DFT results

compound & symmetry & method & result \\
\hline
AgGeSiTe$_4$ & P2/c & r2SCAN+rVV10 & cell volume V 881.4 Å³; number of formula units Z 4 \\
PbBrCl & P21/m & rVV10 & cell volume V 189.1 Å³; number of formula units Z 2; volume per atom 31.51 Å³ \\